Calculated properties

With r²SCAN, we obtain for the Cu 2p core level of delafossite copper scandium oxide (space group R-3m) (reference: copper, in space group 225) a binding energy from the valence band top of 932.09 eV, a binding energy shift of -0.61 eV, an initial state part of the shift of -1.67 eV and a screening part of the shift of 1.06 eV.
Calculations on tetragonal Ba<sub>2</sub>IrPd<sub>3</sub>Sn<sub>4</sub> (space group P-4m2) with r²SCAN yield a states at the Fermi level per eV per atom of its element (Ba 5d) of 0.49, a states at the Fermi level per eV per atom of its element (Ir 5d) of 0.72, a states at the Fermi level per eV per atom of its element (Pd 4d) of 0.25, a states at the Fermi level per eV per atom of its element (Sn 5s) of 0.050 and a states at the Fermi level per eV per atom of its element (Sn 5p) of 0.55.
Calculations on monoclinic PtV<sub>2</sub>S<sub>6</sub> (space group C2/m) with r²SCAN+rVV10 yield a reflectance (450 nm) of 40 %, a reflectance (550 nm) of 37 %, a reflectance (633 nm) of 38 % and a reflectance (650 nm) of 38 %.
With r²SCAN, we obtain for tetragonal SrVCoAs<sub>2</sub> (space group I-4m2) a reflectance (450 nm) of 38 %, a reflectance (550 nm) of 37 %, a reflectance (633 nm) of 36 % and a reflectance (650 nm) of 36 %.
Calculations on rhombohedral Ag<sub>6</sub>Zn<sub>3</sub>Al<sub>2</sub> (space group R-3m) with r²SCAN yield a states at the Fermi level of 0.30 per eV per atom.
Calculations on monoclinic Tl<sub>2</sub>NpCl<sub>6</sub> (space group P2<sub>1</sub>/c) with r²SCAN+U yield a sizes of spin moments (with spin-orbit coupling, Np) of 2.73 μB and a net spin moment (with spin-orbit coupling) of 2.87 μB per formula unit.
With r²SCAN+U, we obtain for monoclinic Ba<sub>2</sub>FeScO<sub>5</sub> (space group P2<sub>1</sub>/m) (absolute temperature 300 K) a frequency below which heat is carried in 100 nm grains (50%) of 64 cm-1 and a frequency below which heat is carried in 100 nm grains (90%) of 313 cm-1.
Calculations on Ge2SnSi3C6 (space group P1) with SOGGA (remark: doubtful: the gap is so narrow that the bands may be crossed or inverted) yield a computed band gap of 0.0 eV.
Calculations on 1L-PtTe<sub>2</sub>/1L-WS<sub>2</sub> with HSE06 with r²SCAN's spin-orbit shift yield a computed lower sheet's gap of 2.04 eV and a computed upper sheet's gap of 0.646 eV.
Calculations on monoclinic Co<sub>3</sub>Ni<sub>2</sub>Ga<sub>3</sub> (space group Pm) with r²SCAN yield a mean Bader basin volume (Co) of 11.5 Å³, a mean Bader basin volume (Ni) of 12.0 Å³ and a mean Bader basin volume (Ga) of 11.8 Å³.
Calculations on orthorhombic Ag<sub>2</sub>BiO<sub>3</sub> (space group Pnna) with r²SCAN yield a plasma frequency of 0.93 eV, a rms Fermi velocity of 3.19 ×10⁵ m/s, a resistivity times mean free path of 190 ×10⁻¹⁶ Ω m², a lowest plasma frequency of 0.64 eV, a highest plasma frequency of 1.31 eV and a resistivity times mean free path along best axis of 101 ×10⁻¹⁶ Ω m².
Calculations on Cl on O's site next to N on O's site in Cu2O (space group Pn-3m) with HSE (remark: Cl_O–N_O(-1) has rearranged away from the named sites; Cl_O–N_O can rearrange into a lower defect) yield a binding energy (positive if they attract) (Cl_O(0) + N_O(-1) → Cl_O–N_O(-1)) of 0.69 eV.
Calculations on monoclinic trimethylamine borane (space group P2<sub>1</sub>/c) with r²SCAN+rVV10 yield an energy above hull of 174 meV/atom, a cohesive energy of 3.88 eV/atom and a density of 0.90 g/cm³.
With r²SCAN+rVV10, we obtain for orthorhombic Y<sub>4</sub>BiS<sub>2</sub> (space group Cmcm) a states at the Fermi level per eV per atom of its element (Y 4d) of 0.47, a states at the Fermi level per eV per atom of its element (Bi 6s) of 0.003, a states at the Fermi level per eV per atom of its element (Bi 6p) of 0.040 and a states at the Fermi level per eV per atom of its element (S 3p) of 0.035.
Calculations on monoclinic LuNbSe<sub>4</sub> (space group C2/c) with GGA-PBEsol yield a volume of 23 Å³/atom.
Calculations on rhombohedral Ag<sub>3</sub>Bi<sub>3</sub>GeS<sub>8</sub> (space group R-3m) with HSE yield a computed band gap of 0.9 eV.
Calculations on a Cd-for-Ge substitution in α-cristobalite germanium dioxide (12.5% Cd doping) with GGA-PBEsol yield a computed widest gap near the Fermi level of 2.697 eV and a computed gap between filled and empty levels of 0.000 eV. In experiments on undoped GeO2 (amorphous), the optical gap is 5.63 eV.
Calculations on rhombohedral SbAlPAs (space group R3m) with r²SCAN yield a density of states within about 0.2 eV of the Fermi level of 0.388 states/eV per atom.
With r²SCAN+rVV10, we obtain for CuInSe2 (space group P-4m2) a mean phonon frequency of 138 cm-1, a Debye temperature of the mean phonon frequency of 264 K, a widest phonon gap of 19 cm-1, a zero point energy of 25.6 meV/atom and an isochoric specific heat at 298 K of 0.284 J/(g K). In experiments on CuInSe2 (chalcopyrite, I-42d), the Debye temperature is 221.9 K.
Calculations on Sc2In2P3F3 (space group C2) (+3% uniaxial strain along [010]) with HSE yield a longest distance from P to its first shell of neighbours of 2.726 Å and a mean transverse strain of -1.239 %.
Calculations on monoclinic Hf<sub>3</sub>ZrN<sub>2</sub> (space group C2/m) with r²SCAN yield a reflectance (450 nm) of 42 %, a reflectance (550 nm) of 45 %, a reflectance (633 nm) of 44 % and a reflectance (650 nm) of 44 %.
Calculations on Th6Mn23-type Y<sub>6</sub>Fe<sub>23</sub> (space group Fm-3m) with r²SCAN yield a largest atomic moment of 2.87 μB, a magnetisation of 1.43 T, a size of the spin polarisation at Fermi level of 8 % and a lead of parallel spins over the best other order of 259 meV per magnetic atom. Experimentally, it has a saturation moment per atom of 1.3 μB.
With r²SCAN+rVV10, we obtain for PtS(101) [P4<sub>2</sub>/mmc] with a Ni<sub>2</sub>Si(100) [Pnma] overlayer (remark: this method failed a lab check: work of separation) a work of separation of 2.30 J/m².
Calculations on ruthenium-99 Mössbauer spectra of tetragonal YScRuRh (space group P4mm) with r²SCAN yield an isomer shift against Ru metal (Ru) of -0.15 mm/s, a quadrupole coupling (Ru) of 0.19 mm/s, a field gradient Vzz (Ru) of 2.41 ×10²¹ V/m² and a field gradient's asymmetry (Ru) of 0.00.